DFT results

Q: What does r2SCAN+rVV10 give for a (20-21)-oriented surface of Bi3OTe3 (space group P6_3/m)?
A: The surface formation energy is 0.37 J/m^2.

Task: estimate the r2SCAN result for RbAg2TiF8 (space group P-1).
Answer: net magnetic moment μ 0.08 μB/atom

Q: What does PBEsol+D3 give for AlInSi2S6 (space group P312)?
A: The average volume per atom is 20.0 Å³ per atom.

Q: What does r2SCAN give for Ba4Mg3 (space group R-3m)?
A: The DOS at the Fermi level is 1.11 per eV per atom.

Q: What does r2SCAN give for Ba3ZrIr2O9 (space group P6_3/mmc)?
A: The Ba root mean square displacement (1D RMSD) at 298 K is 0.081 angstrom, the Zr root mean square displacement (1D RMSD) at 298 K is 0.055 angstrom, the Ir root mean square displacement (1D RMSD) at 298 K is 0.050 angstrom and the O root mean square displacement (1D RMSD) at 298 K is 0.083 angstrom.

Task: estimate the r2SCAN result for a neutral Ta monovacancy in Ta4C3N (space group Pm-3m) (3c site (0, 0.5, 0.5), under Ta-rich conditions).
Answer: energy of formation with atoms fixed at their unrelaxed positions 2.41 eV and change in total magnetic moment 0.0 Bohr magnetons

Task: estimate the r2SCAN result for C15 HfCo2 (space group Fd-3m).
Answer: plasma frequency ω_p 3.25 eV, root mean square (RMS) electron velocity on the Fermi surface 3.61 ×10⁵ m/s, bulk resistivity × electron mean free path 18.1 ×10⁻¹⁶ Ω m² and spin polarization P of the electric current 54 %

Task: estimate the r2SCAN+U result for Ag2FeAlO4 (space group P-3m1).
Answer: electron band mass 0.86 m_e

Task: estimate the r2SCANh result for bismuth tantalate (BiTaO4) (space group Pnna).
Answer: net magnetic moment μ 0.00 μB/atom

Q: What does r2SCAN give for Nd2CuRhO6 (space group P2_1/c)?
A: The average volume per atom is 11.9 Å³ per atom.

Q: What does PBEsol give for TiNbCo2Pt2Al2 (space group C222)?
A: The energy relative to the composition-weighted average of TiCoPtAl and NbCoPtAl in their I-4m2 forms is 12.07 meV atom⁻¹, the Poisson's ratio (Hill) is 0.372, the polycrystalline P-wave velocity is 5.141 km/s, the polycrystalline transverse sound velocity is 2.318 km/s and the θ_D from elastic constants is 324.4 K.

Task: estimate the r2SCAN+rVV10 result for Sn2SiSe4 (space group P2_1/m).
Answer: average volume per atom 27.1 Å³ per atom

Q: What does r2SCAN give for the Hf–Si complex (Hf_Zr–Si_Zr) in monoclinic zirconia (remark: some electrons of Hf_Zr–Si_Zr(-2) may be the host's own)?
A: The trap level E_t − E_v (2-/1-) is 4.20 eV.

Q: What does r2SCAN give for BaGa4Sb2O12 (space group I4/m) (at 600 K)?
A: The frequency below which phonons contribute 50% of κ_L is 59 cm^-1 and the frequency below which phonons contribute 90% of κ_L is 216 cm^-1.

Task: estimate the r2SCAN+rVV10 result for antimony trifluoride (SbF3) (space group R-3).
Answer: electron effective mass in the ab plane 1.4 m_e and effective mass of electrons along the crystallographic c axis 2.9 m_e

Task: estimate the r2SCAN shifted to the HSE06 gap result for BaB2C2 (space group I4/mcm).
Answer: index of refraction at 589 nm for light polarized perpendicular to the c-axis 1.99 and index of refraction for c-polarized light (589 nm) 2.45

Task: estimate the r2SCAN result for Y3Au2 (space group P4/mbm).
Answer: imaginary part of the interband dielectric function at 3 eV 4.5 and imaginary part of the interband dielectric function at 5 eV 6.4

Task: estimate the r2SCAN with the coupling to phonons result for Mo2Si (space group I4/mcm) (spin-orbit: if heavy).
Answer: r2SCAN electronic specific heat coefficient γ, including any spin-orbit correction 7.90 mJ/(mol K²)

Task: estimate the r2SCAN result for calcium tantalum oxynitride (CaTaO2N) (space group P2_1/c).
Answer: electron band mass 0.52 m_e

Task: estimate the r2SCAN+rVV10 result for the (20-1) surface of In2Te5 (space group C2/m) (ending in Te over Te and In).
Answer: surface formation energy 0.16 J/m^2

Task: estimate the r2SCAN+U result for Fe5O2F8 (space group P2_1).
Answer: mean Bader atomic volume of iron 9.0 Å^3, mean Bader atomic volume of oxygen 13.8 Å^3 and mean Bader atomic volume of fluorine 12.9 Å^3

Q: What does rMS-RPBEl give for a neutral Cu-on-Ag antisite defect in W2Ag2CuAl3 (space group P4mm) (32-atom cell, μ_i = μ_i(pure element)) (remark: doubtful: it includes the strain energy of another functional's geometry)?
A: The E_form is -0.41 eV.

Q: What does r2SCAN give for RhPt6Au (space group P4/mmm)?
A: The net magnetic moment μ is 0.42 μB/atom.

Q: What does r2SCAN give for pyrochlore terbium stannate?
A: The occupation n_2p per O atom is 5.0 and the O 2p-band center vs. VBM (occupied states) is -2.05 eV.

Q: What does r2SCAN give for BaIr2Ge2 (space group P21/c)?
A: The barium 5d density of states at the Fermi energy per eV per barium atom is 0.31, the iridium 5d density of states at the Fermi energy per eV per iridium atom is 0.34, the germanium 4s density of states at the Fermi energy per eV per germanium atom is 0.033 and the germanium 4p density of states at the Fermi energy per eV per germanium atom is 0.22.

Q: What does r2SCAN give for BaPdSi2 (space group Cmcm)?
A: The imaginary part of the interband dielectric function at 3 eV is 9.4 and the imaginary part of the interband dielectric function at 5 eV is 7.0.

Q: What does HISS give for K4Na2PAs (space group P-6m2) (keeping the K4Na2PSb lattice)?
A: The computed band gap is 0.91 eV.

Q: What does PBEsol give for BaCu (space group Cmcm)?
A: The electron-phonon coupling strength λ is 0.331 and the electron mean free path at room temperature is 6.450 nm.

Task: estimate the r2SCAN result for RbTl(SH)2 (space group I4/m).
Answer: electric field gradient V_zz at Rb -1.26 ×10²¹ V/m², η of the EFG at Rb 0.00, magnitude of the Rb quadrupole coupling constant 4.06 MHz, highest ν_NQR(Rb) 2.03 MHz, electric field gradient V_zz at Tl -1.36 ×10²¹ V/m² and η of the EFG at Tl 0.00

Task: estimate the r2SCAN+U+rVV10 shifted to the HSE06 gap result for FrVBr3 (space group P6_3/mmc).
Answer: direct absorption onset at α = 1 μm⁻¹ 4.30 eV, computed optical absorption onset relative to E_g 0.21 eV, direct absorption onset at α = 10 μm⁻¹ 5.24 eV, 589 nm absorption coefficient due to k-conserving transitions 0.00 per μm and photovoltaic efficiency limit of a 0.5 μm film from direct optical transitions 0.0 %

Q: What does r2SCAN give for BaFeRhO6 (space group P312) (at p = 4.5 GPa) (remark: doubtful)?
A: The average volume per atom is 13.4 Å³ per atom.

Task: estimate the r2SCAN result for SrGa2SiO6 (space group C2/c).
Answer: mean Bader atomic volume of strontium 16.6 Å^3, mean Bader atomic volume of gallium 9.5 Å^3, mean Bader atomic volume of silicon 2.7 Å^3 and mean Bader atomic volume of oxygen 16.2 Å^3